Computed values

compound	symmetry	theory	result	experiment
Ni3Cr2V(PO4)6	R3	r2SCAN+U	distance to the convex hull 114 meV per atom; electronic DOS g(E_F) 0.24 per eV per atom; γ_bare 19.8 mJ/(mol K²); mass per unit volume 3.60 g/cc	-
Mo6NbV	Amm2	DFT-r2SCAN	distance to the convex hull 15 meV per atom; energy of cohesion 5.69 eV/atom; electronic DOS g(E_F) 0.48 per eV per atom; γ_bare 8.96 mJ/(mol K²); mass per unit volume 9.59 g/cc	-
Ge2Sc3	P4/mbm	DFT-r2SCAN	distance to the convex hull 84 meV per atom; energy of cohesion 4.81 eV/atom; electronic DOS g(E_F) 0.89 per eV per atom; γ_bare 10.45 mJ/(mol K²); mass per unit volume 4.65 g/cc	-
RhSn8Sr2	P4/mmm	DFT-r2SCAN	distance to the convex hull 81 meV per atom; energy of cohesion 3.55 eV/atom; electronic DOS g(E_F) 0.24 per eV per atom; γ_bare 6.2 mJ/(mol K²); mass per unit volume 7.05 g/cc; ΔE_f with SOC -0.358 eV/atom	-
Ca4GaIn2	R-3m	DFT-r2SCAN	distance to the convex hull 93 meV per atom; energy of cohesion 2.71 eV/atom; electronic DOS g(E_F) 0.62 per eV per atom; γ_bare 10.22 mJ/(mol K²); mass per unit volume 3.53 g/cc	-
AlCr4Mn	P4/mmm	DFT-r2SCAN	distance to the convex hull 64 meV per atom; energy of cohesion 3.51 eV/atom; electronic DOS g(E_F) 0.43 per eV per atom; γ_bare 6.00 mJ/(mol K²); mass per unit volume 5.91 g/cc	-
CaMgPd	Pnma	DFT-r2SCAN	distance to the convex hull 0.0 meV per atom; energy of cohesion 3.23 eV/atom; electronic DOS g(E_F) 0.40 per eV per atom; γ_bare 2.82 mJ/(mol K²); mass per unit volume 4.23 g/cc	-
Co2Zr13	P-1	DFT-r2SCAN	distance to the convex hull 85 meV per atom; energy of cohesion 5.56 eV/atom; electronic DOS g(E_F) 0.99 per eV per atom; γ_bare 35.1 mJ/(mol K²); mass per unit volume 6.66 g/cc	-
CrMo2V5	Pbam	DFT-r2SCAN	distance to the convex hull 97 meV per atom; energy of cohesion 4.75 eV/atom; electronic DOS g(E_F) 0.72 per eV per atom; γ_bare 13.60 mJ/(mol K²); mass per unit volume 7.54 g/cc	-
AuI6Mn	C2/m	r2SCAN+U+rVV10	distance to the convex hull 93 meV per atom; electronic DOS g(E_F) 0.47 per eV per atom; γ_bare 8.88 mJ/(mol K²); mass per unit volume 5.53 g/cc; ΔE_f with SOC -0.249 eV/atom	-
Fe3Si	Immm	DFT-r2SCAN	distance to the convex hull 33 meV per atom; energy of cohesion 4.85 eV/atom; electronic DOS g(E_F) 0.51 per eV per atom; γ_bare 4.80 mJ/(mol K²); mass per unit volume 7.09 g/cc	Fe3Si (Fm-3m): density 7.191 g/cm³ (single crystal, 293 K)
CoIrSi2Sr2	P-4m2	r2SCAN+rVV10	distance to the convex hull 10 meV per atom; energy of cohesion 4.96 eV/atom; electronic DOS g(E_F) 0.46 per eV per atom; γ_bare 6.54 mJ/(mol K²); mass per unit volume 5.69 g/cc; ΔE_f with SOC -0.604 eV/atom	-
CoY2Zn	Amm2	DFT-r2SCAN	distance to the convex hull 75 meV per atom; energy of cohesion 3.79 eV/atom; electronic DOS g(E_F) 0.65 per eV per atom; γ_bare 6.16 mJ/(mol K²); mass per unit volume 5.71 g/cc	-
Pt11In5	P2/m	DFT-r2SCAN	distance to the convex hull 18 meV per atom; energy of cohesion 5.13 eV/atom; electronic DOS g(E_F) 0.44 per eV per atom; γ_bare 16.6 mJ/(mol K²); mass per unit volume 17.08 g/cc; ΔE_f with SOC -0.441 eV/atom	-
AsBi25O39	P1	DFT-r2SCAN	distance to the convex hull 30 meV per atom; energy of cohesion 3.89 eV/atom; electronic DOS g(E_F) 0.17 per eV per atom; γ_bare 26.0 mJ/(mol K²); mass per unit volume 9.03 g/cc; ΔE_f with SOC -1.112 eV/atom	-
Ba2BiSb2	P4/mbm	r2SCAN+rVV10	distance to the convex hull 54 meV per atom; energy of cohesion 3.49 eV/atom; electronic DOS g(E_F) 0.59 per eV per atom; γ_bare 6.95 mJ/(mol K²); mass per unit volume 6.64 g/cc; ΔE_f with SOC -0.973 eV/atom	-
Pd5Pt6Ta	Immm	DFT-r2SCAN	distance to the convex hull 0.0 meV per atom; energy of cohesion 5.53 eV/atom; electronic DOS g(E_F) 1.05 per eV per atom; γ_bare 29.5 mJ/(mol K²); mass per unit volume 17.14 g/cc; ΔE_f with SOC -0.315 eV/atom	-
La2ZnSn	P21/m	DFT-r2SCAN	distance to the convex hull 53 meV per atom; energy of cohesion 3.79 eV/atom; electronic DOS g(E_F) 0.63 per eV per atom; γ_bare 5.96 mJ/(mol K²); mass per unit volume 6.32 g/cc; ΔE_f with SOC -0.649 eV/atom	-
AlFe2Hf2	Cmmm	DFT-r2SCAN	distance to the convex hull 190 meV per atom; energy of cohesion 5.29 eV/atom; electronic DOS g(E_F) 0.57 per eV per atom; γ_bare 6.70 mJ/(mol K²); mass per unit volume 9.95 g/cc; ΔE_f with SOC -0.162 eV/atom	-
FeMnPt2	P4/mmm	DFT-r2SCAN	distance to the convex hull 15 meV per atom; energy of cohesion 5.35 eV/atom; electronic DOS g(E_F) 0.37 per eV per atom; γ_bare 3.44 mJ/(mol K²); mass per unit volume 14.56 g/cc; ΔE_f with SOC -0.517 eV/atom	-
CdInNa2O4	P2/m	DFT-r2SCAN	distance to the convex hull 54 meV per atom; energy of cohesion 3.62 eV/atom; electronic DOS g(E_F) 0.29 per eV per atom; γ_bare 5.44 mJ/(mol K²); mass per unit volume 5.56 g/cc	-
Al4La2Pd3Pt	P-4m2	DFT-r2SCAN	distance to the convex hull 25 meV per atom; energy of cohesion 4.98 eV/atom; electronic DOS g(E_F) 0.73 per eV per atom; γ_bare 17.2 mJ/(mol K²); mass per unit volume 7.60 g/cc; ΔE_f with SOC -0.952 eV/atom	-
TiPd5Au2	I4/mmm	DFT-r2SCAN	distance to the convex hull 4 meV per atom; energy of cohesion 4.40 eV/atom; electronic DOS g(E_F) 0.42 per eV per atom; γ_bare 7.92 mJ/(mol K²); mass per unit volume 13.03 g/cc; ΔE_f with SOC -0.402 eV/atom	-
La2Pd3Zn5	Ibam	DFT-r2SCAN	distance to the convex hull 32 meV per atom; energy of cohesion 3.35 eV/atom; electronic DOS g(E_F) 0.48 per eV per atom; γ_bare 11.2 mJ/(mol K²); mass per unit volume 7.94 g/cc	-